When demicheleite-(I) (bismuth sulfoiodide) (Pnma) (at 300 K) is calculated with r²SCAN+rVV10, the κL ∥ a (within one 100 nm grain) is 0.37 W/(m K), the lattice thermal conductivity along the b axis within a single 100 nm grain is 2.2 W/(m K) and the intragrain lattice thermal conductivity along c for a grain size of 100 nm is 0.47 W/(m K).

When YNi5 (P6/mmm) is calculated with r2SCAN meta-GGA, the yttrium phonon band centre is 136 cm^-1 and the nickel phonon band centre is 197 cm^-1.

When B2 AuLu is calculated with r2SCAN meta-GGA, the density of states at the Fermi level is 0.45 per eV per atom.

We ran r²SCAN+rVV10 on ZrSe2 on Mo0.75W0.25Te2 (remark: unreliable, as it has next to no gap) and found that its adhesion energy is 15.73 meV/Å^2, its interlayer distance is 3.624 Å and its interface dipole is 0.206 eV.

When CaLa2S4 (I-42d) is calculated with r2SCAN meta-GGA, the 11 component of the elastic stiffness tensor in Voigt notation is 133 GPa, the 12 component of the elastic stiffness tensor in Voigt notation is 31.2 GPa, the 13 component of the elastic stiffness tensor in Voigt notation is 38.5 GPa, the 33 component of the elastic stiffness tensor in Voigt notation is 122 GPa, the 44 component of the elastic stiffness tensor in Voigt notation is 30.4 GPa and the 66 component of the elastic stiffness tensor in Voigt notation is 28.4 GPa.

When Rb3Dy2HoS6 (C2/m) is calculated with r²SCAN+rVV10, the average volume per atom is 26.7 A^3/atom.

We ran r²SCAN+U+rVV10 on hexagonal Cl3CoFr (P6_3/mmc) and found that its electric field gradient Vzz at Fr is 8.25 ×10²¹ V/m², its EFG asymmetry parameter η at the Fr site is 0.00, its electric field gradient Vzz at Co is 8.47 ×10²¹ V/m², its EFG asymmetry parameter η at the Co site is 0.00, its absolute value of eQV_zz/h at the cobalt nucleus is 86.0 MHz and its position of the highest-frequency peak in the cobalt NQR spectrum is 18.4 MHz.

When monoclinic GeKLaS4 (P2_1) is calculated with r²SCAN+rVV10, the 44 component of the elastic stiffness tensor in Voigt notation is 9.8 GPa, the 55 component of the elastic stiffness tensor in Voigt notation is 15.5 GPa, the 66 component of the elastic stiffness tensor in Voigt notation is 14.0 GPa, the 15 component of the elastic stiffness tensor in Voigt notation is -9.8 GPa, the 25 component of the elastic stiffness tensor in Voigt notation is 1.0 GPa and the 35 component of the elastic stiffness tensor in Voigt notation is 0.3 GPa.

We ran r2SCAN meta-GGA on tetragonal Fe4RuZr5 (P4/mmm) and found that its G is 63.8 GPa, its E is 166 GPa, its Poisson's coefficient ν is 0.30, its theoretical density is 7.90 g/cm³, its bulk modulus −V(∂P/∂V) is 140 GPa and its elastic anisotropy (universal index) is 0.96.

We ran r²SCAN shifted to the HSE06 gap on tetragonal AgSe2Y (P-42_1m) and found that its refractive index perpendicular to the c axis at 589 nm is 3.06 and its refractive index along the c axis at 589 nm is 3.00.

We ran r²SCAN with HSE06 band edges on a native Ca interstitial in spurrite CCa5O11Si2 (remark: further charges may be stable) and found that its zero-phonon line (ZPL) for hole capture at q = +1 is 3.96 eV, its relaxation energy E_rel (hole capture, initial charge +1) is 2.46 eV, its mean phonon energy ħω for hole capture at q = +1 is 89 meV, its Huang–Rhys factor (lower bound) for hole capture in the +1 charge state is 27.7 and its vertical emission energy for radiative hole capture by the +1 state is 1.50 eV.

When O_i migration in ordered zinc blende GeSi (q = 0) is calculated with RPA+ on HSE06's orbitals (remark: The final single points moved r2SCAN's barrier by -0.16 eV, so it depends on the k-points, or on which electronic state a run finds; HSE06's own value at that k-point differs by 0.45 eV from that with the cell's usual sampling, so the defect's levels disperse or its state differs; The program warned of gap_may_close), the migration energy Em for 3D transport is 2.27 eV.

We ran r²SCAN+rVV10 with HSE06 band edges on the As2Se3 (010) [P2_1/c]/PbSe (110) [Fm-3m] heterojunction and found that its valence band offset (As2Se3 relative to PbSe) is -1.17 eV.

When cubic GaNbRhRu (F-43m) is calculated with MS0, the computed electronic band gap is 0.00 eV.

When tetragonal Hf2MgZn3 (P4/mmm) is calculated with r2SCAN meta-GGA, the electric field gradient Vzz at Mg is 0.16 ×10²¹ V/m², the EFG asymmetry parameter η at the Mg site is 0.00, the absolute value of eQV_zz/h at the magnesium nucleus is 0.754 MHz, the position of the highest-frequency peak in the magnesium NQR spectrum is 0.226 MHz, the electric field gradient Vzz at Hf is 7.24 ×10²¹ V/m² and the EFG asymmetry parameter η at the Hf site is 0.00.

We ran r2SCAN meta-GGA on orthorhombic CuRhSr2 (Amm2) and found that its width of the hyperbolic frequency range is 0.00 eV and its average imaginary part of the interband relative permittivity (800–2500 nm) is 26.

We ran r²SCAN+rVV10 on amorphous C70H30 (2.425 g/cc) (remark: a learned potential made the glass; the glass is under strong stress) and found that its phonon heat capacity Cv(100 K) in the harmonic approximation is 0.109 J/(g K), its phonon heat capacity Cv(150 K) in the harmonic approximation is 0.253 J/(g K), its phonon heat capacity Cv(200 K) in the harmonic approximation is 0.425 J/(g K), its phonon heat capacity Cv(250 K) in the harmonic approximation is 0.612 J/(g K), its phonon heat capacity Cv(300 K) in the harmonic approximation is 0.801 J/(g K) and its phonon heat capacity Cv(400 K) in the harmonic approximation is 1.16 J/(g K).

We ran r2SCAN meta-GGA on orthorhombic CuInSTe2Zr (Cmcm) and found that its E_above_hull is 96 meV/atom, its E_coh is 4.03 eV per atom, its theoretical density is 6.16 g/cm³ and its formation enthalpy with spin-orbit coupling is -0.781 eV per atom.

When TlBa6Ru2Nb3O18 (P-3m1) is calculated with r²SCAN+rVV10, the compression modulus is 93 GPa.

When interstitial H in MgP2 (P43212) (in the growth that favours it most) is calculated with r²SCAN with HSE06 band edges, the defect formation energy at mid-gap is 1.41 eV.

We ran r2SCAN meta-GGA on cubic Cu2HfSc (Fm-3m) and found that its real relative permittivity (n² − k²) at 633 nm is -1.1 and its ε″(633 nm) is 9.7.

We ran r²SCAN+rVV10 on HfO2 (001) [P4_2/nmc] grown on GeO2 (100) [P4_2/mnm], lattice match 2 and found that its minimum atom–atom distance between film and substrate is 1.77 Å.

When hexagonal SrNb2O6 (strontium metaniobate) (P6_3/mcm) is calculated with r2SCAN meta-GGA (remark: has imaginary modes), the electronic dielectric constant is 4.10, the RI is 2.03, the Δn is 0.379, the sub-bandgap reflectance is 0.115, the αe is 15.8 Å³ per formula unit and the ωLO,max is 736 cm^-1.

When tetragonal Ga5RuY (P4/mmm) is calculated with r2SCAN meta-GGA, the a-axis length is 4.281 Å, the c-axis lattice parameter is 6.878 Å, the theoretical density is 7.096 g/cm³ and the mean NN distance is 2.659 Å.